DFT results

[PBEsol+DMFT] trigonal Mo2S10Sn2V (#164): electronic specific heat coefficient C_el/T = 39.93 mJ/(mol K²)
[PBEsol+DMFT] 1T-VSe2 (P-3m1), +4.5% shear strain between [1-100] and [11-20]: electronic specific heat coefficient C_el/T = 12.330 mJ/(mol K²)